La₂Ir₂Ag (Immm, orthorhombic) was studied in r2SCAN meta-GGA, where its worst-axis ρ0λ equals 22.3 ×10⁻¹⁶ Ω m².
AgLaOS(001) on a Ba₃MgNb₂O₉(011̄1) substrate was studied in r2SCAN+rVV10, where its separation work equals 1.31 J/m^2, its shortest interatomic distance across the interface equals 2.16 angstrom and its interface dipole equals 1.85 eV.
Within HSE06 hybrid DFT, Tl₃NpF₈ (Pm3̄m, cubic) is found to have a calculated energy band gap of 2.14 eV.
Within r2SCAN meta-GGA, NdPtGe₂ (Immm, orthorhombic) is found to have a density of states at the Fermi level of 0.29 per eV per atom.
Cs₂NaTlAs₂ (Ibam, orthorhombic) was studied in r2SCAN+rVV10 shifted to the HSE06 gap, where its refractive index in the long-wavelength limit equals 2.91, its ε_inf equals 8.46, its refractive index n (λ = 589 nm) equals 3.65, its long-wavelength birefringence equals 0.265, its Δn(589 nm) equals 0.402 and its optical absorption edge at 1 μm⁻¹ (direct transitions only) equals 1.34 eV.
A sheet of Bi5SbS3Te6 was studied in r2SCAN+D3(BJ)-ATM (remark: doubtful), where its ionization potential equals 5.37 eV.
Within DFT (PBEsol), Sc2Ru4GaAl (P4/mmm) is found to have a calculated energy band gap of 0.00 eV.
Within r2SCAN + SOC, Na₂ZrGeSe₄ (P2/m, monoclinic) is found to have an energy separation of the spin-split valence bands of 0.00 meV, a spin-splitting parameter α of the valence band of 0.00 eV Å, a spin splitting of the conduction band of 0.00 meV and a linear spin-splitting coefficient of the conduction band of 0.00 eV Å.